{"formula": "CNbO₈Rb₃", "sg": "Cm, No. 8", "xc": "HSE06", "calculated direct gap Eg,dir [eV]": 5.656}
{"formula": "YNi2Ge2", "sg": "I4/mmm", "xc": "PBEsol+DMFT", "largest long-lived d-shell local moment in the paramagnetic state [μ_B]": 0.092, "largest unscreened (instantaneous) d-shell local moment [μ_B]": 0.987, "quasiparticle mass enhancement": 1.224}
{"formula": "amorphous C88H12 at 3.036 g/cm³", "xc": "r2SCAN+rVV10", "remark": "a learned potential made the glass; the glass is under strong stress; this method failed its lab check; its conductivities tend to be low", "Allen-Feldman thermal conductivity at room temperature [W/m-K]": 2.32, "heat diffusivity at room temperature [mm²/s]": 1.20}
{"formula": "InLa₆Pt₂", "sg": "C2/m, No. 12", "xc": "r2SCAN", "ε2 at 0.5 eV excluding the intraband (Drude) term": 80, "ε2 at 0.75 eV excluding the intraband (Drude) term": 53, "ε2 at 1 eV excluding the intraband (Drude) term": 44, "ε2 at 1.25 eV excluding the intraband (Drude) term": 35, "ε2 at 1.5 eV excluding the intraband (Drude) term": 28, "ε2 at 2 eV excluding the intraband (Drude) term": 22}
{"formula": "Pd₂Ti", "sg": "I4/mmm, No. 139", "case": "-1% [001] uniaxial strain", "xc": "PBEsol", "softest optical mode frequency at q = 0 (negative if unstable) [cm-1]": 144.2}
{"formula": "InCrF4", "sg": "C2/c", "xc": "r2SCAN+U", "distance between the nearest chromium and fluorine atoms [angstrom]": 1.89, "distance between the nearest indium and fluorine atoms [angstrom]": 2.45}
{"formula": "CaCoLa₂Mg", "sg": "P4/mmm, No. 123", "xc": "r2SCAN", "spectral width of the indefinite-permittivity range [eV]": 0.00, "average interband dielectric loss factor ε″ over the 800–2500 nm band": 36}
{"formula": "Ga3O3(PO4)", "sg": "R3m", "case": "(11-23) surface", "xc": "r2SCAN", "remark": "may be polar", "surface energy [J m⁻²]": 1.41}
{"formula": "In3As2Sb", "sg": "Pmn21", "xc": "r2SCAN", "remark": "without LO-TO splitting", "top zone-centre optical mode [cm-1]": 221}
{"formula": "CsF₆HgY", "sg": "P312, No. 149", "case": "+2% strain along [0001], no Poisson relaxation", "xc": "PBEsol", "softest optical mode frequency at q = 0 (negative if unstable) [cm-1]": 48.44, "average ε∞": 2.183, "n_avg (long-wavelength limit, mean over directions)": 1.477, "refractive index difference ne − no": -0.084}
{"formula": "junction between LaSc₀.₅Al₀.₅O₃ and SrGeO₃ on SrTiO₃(001)", "xc": "a dielectric-dependent hybrid + SOC", "valence band offset (LaSc0.5Al0.5O3 relative to SrGeO3) [eV]": -0.066, "calculated bandgap of LaSc0.5Al0.5O3 [eV]": 6.456, "calculated bandgap of SrGeO₃ [eV]": 2.206}
{"formula": "amorphous Si0.8P0.2O2.1 on GaN", "xc": "r2SCAN with hybrid band edges", "remark": "a learned potential made the glass", "valence band discontinuity (hole barrier) [eV]": 2.221}
{"formula": "AgClH₂O", "sg": "Pmma, No. 51", "case": "+2% (001) biaxial strain, out-of-plane dimension fixed", "xc": "r2SCAN", "calculated direct gap Eg,dir [eV]": 1.977}
{"formula": "AgZn₁₅", "sg": "P-6m2, No. 187", "xc": "r2SCAN", "CIELAB lightness L*": 91, "color coordinate a*": 0.00, "CIE b*": -4, "CIE 1976 a,b chroma": 4}
{"formula": "PdSn2", "sg": "Fm-3m", "case": "-1.5% uniaxial strain along [001]", "expt.": "unstrained PdSn2 (phase not stated): band gap = 0 eV (a metal, no gap)", "xc": "HSE06", "calculated bandgap [eV]": 0.00}
{"formula": "Cd₆LaSc", "sg": "P4/mmm, No. 123", "case": "-1.6% biaxial strain parallel to (001)", "xc": "PBEsol", "electronic density of states near the Fermi level (within about 0.2 eV) [states/eV per atom]": 0.358, "E_strained − E_unstrained [meV atom⁻¹]": 2.046, "avg. in-plane stress (+ = tension) [GPa]": -1.137}
{"formula": "Cu₂SSiTe₃Zn", "sg": "P1, No. 1", "xc": "r2SCAN", "calculated bandgap [eV]": 0.89}
{"formula": "Al₄Ga₄Mg₅", "sg": "I4/m, No. 87", "xc": "r2SCAN", "reflectance at 450 nm [%]": 77, "reflectance at 550 nm [%]": 75, "reflectance at 633 nm [%]": 69, "reflectance at 650 nm [%]": 70}
{"formula": "Au₃GaPd₄", "sg": "I4/mmm, No. 139", "xc": "r2SCAN", "compression modulus [GPa]": 167}
{"formula": "CGd₂O₇Si", "sg": "P-1, No. 2", "xc": "r2SCAN", "bandgap pressure coefficient αP [meV/GPa]": 58.8, "calculated V(dE_g/dV) [eV]": -6.90, "calculated hydrostatic deformation potential of the lowest direct gap (dE/d ln V) [eV]": -6.90, "slope of ln(magnetic moment) vs. ln(volume)": 0.01, "bulk modulus −V(∂P/∂V) [GPa]": 117}
{"formula": "CuFSeSr", "sg": "P4/nmm, No. 129", "xc": "r2SCAN", "elastic modulus c11 [GPa]": 131, "elastic modulus c12 [GPa]": 29.4, "elastic modulus c13 [GPa]": 49.1, "elastic modulus c33 [GPa]": 85.6, "elastic modulus c44 [GPa]": 26.4, "elastic modulus c66 [GPa]": 23.1}
{"formula": "GaIn₂MgSn₂", "sg": "Ibam, No. 72", "case": "Sn-119 Moessbauer spectrometry", "xc": "r2SCAN", "Sn isomer shift relative to CaSnO₃ or SnO₂ [mm/s]": 2.25, "nuclear quadrupole splitting of Sn [mm/s]": 0.58, "tin electric field gradient (Vzz) [×10²¹ V/m²]": -6.97, "(Vxx − Vyy)/Vzz at the Sn site": 0.24}
{"formula": "BaMnO3", "sg": "P63cm", "xc": "r2SCAN", "mean-field transition temperature TMF [K]": 554, "Curie–Weiss θ [K]": -519}
{"formula": "Li₂Mg₂O₁₂S₃", "sg": "Pbcn, No. 60", "case": "Li on the Mg site", "xc": "r2SCAN with HSE06 band edges", "remark": "further charges may be stable", "(0/-) thermodynamic transition level above the valence band edge [eV]": 2.11, "(0/-) thermodynamic transition level below the conduction band edge [eV]": 5.66}
{"formula": "CuF₄Tl₂", "sg": "I4/mmm, No. 139", "xc": "r2SCAN", "energy above the hull (EAH) [meV atom⁻¹]": 13, "cohesive energy [eV/atom]": 3.55, "ρ [g/cc]": 7.69, "energy of formation including the spin-orbit interaction [eV/atom]": -1.842}
{"formula": "CoCr₂O₆Ti", "sg": "R3, No. 146", "xc": "r2SCAN", "Curie–Weiss θ [K]": -147}
{"formula": "Ag₂Ca₄Zn", "sg": "R-3m, No. 166", "xc": "r2SCAN", "elastic modulus c11 [GPa]": 44.6, "elastic modulus c12 [GPa]": 24.9, "elastic modulus c13 [GPa]": 23.5, "elastic modulus c33 [GPa]": 46.5, "elastic modulus c44 [GPa]": 14.9, "elastic modulus c14 [GPa]": 2.3}
{"formula": "pseudobrookite Ga₂O₅Ti", "xc": "r2SCAN+rVV10", "compression modulus [GPa]": 195}
{"formula": "PdS₂SeSn", "sg": "C2/m, No. 12", "xc": "HSE06", "calculated direct gap Eg,dir [eV]": 2.255}
{"formula": "BiCs₃F", "sg": "P2₁/c, No. 14", "xc": "r2SCAN+rVV10", "bismuth electric field gradient (Vzz) [×10²¹ V/m²]": 97.1, "(Vxx − Vyy)/Vzz at the Bi site": 0.20, "absolute value of eQV_zz/h at the bismuth nucleus [MHz]": 991, "maximum bismuth nuclear quadrupole resonance (NQR) frequency [MHz]": 165, "fluorine electric field gradient (Vzz) [×10²¹ V/m²]": -0.81, "(Vxx − Vyy)/Vzz at the F site": 0.80}
{"formula": "Br₆LiRb₂U", "sg": "Fm-3m, No. 225", "xc": "r2SCAN+U", "energy above the hull (EAH) [meV atom⁻¹]": 43, "ρ [g/cc]": 4.24}
{"formula": "Cu₃Ge₄PdY₂", "sg": "P-4m2, No. 115", "xc": "r2SCAN", "unscreened free-carrier plasma energy ħω_p [eV]": 4.83, "lowest of the three principal unscreened plasma energies [eV]": 4.28, "lowest-energy plasmon [eV]": 15.40, "localized surface plasmon resonance quality factor −ε1/ε2 at 633 nm": 0.19, "solar absorptance of an opaque sample [%]": 38, "visible light transmittance of a 10 nm film [%]": 28}